| formula | space group | case | theory | remark | result |
|---|---|---|---|---|---|
| W3S5Se | - | sheet, +0.75% uniaxial strain along a shortest lattice vector | GLLB-SC | - | calculated bandgap 2.30 eV |
| F7LiV2 | Immm, No. 71 | - | r2SCAN+rVV10 | - | E_form -3.15 eV/atom |
| CaGa2Zn3 | P6/mmm, No. 191 | - | r2SCAN meta-GGA | - | E_form -0.23 eV/atom |
| LiTa3H8 | Pm-3m | - | r2SCAN meta-GGA | - | crystallographic density Dx 10.38 g/cm³; atomization energy per atom 3.85 eV/atom; DOS at the Fermi level 0.48 per eV per atom |
| K2LuScS4 | P2/m | - | HSE06 hybrid DFT | - | calculated smallest direct gap 3.00 eV; crystallographic density Dx 3.69 g/cm³ |
| CuInSb2Zn | Pmmm, No. 47 | - | GGA-PBEsol | doubtful: it includes the strain energy of another functional's geometry | E_form 0.19 eV/atom |
| Al2AsGaP2 | P3m1, No. 156 | under biaxial strain of +1% in the (0001) plane | GGA-PBEsol | - | calculated bandgap 1.34 eV |
| ordered Ge0.25Si0.75 | Fmm2, No. 42 | - | HSE06 hybrid DFT | - | calculated bandgap 0.69 eV |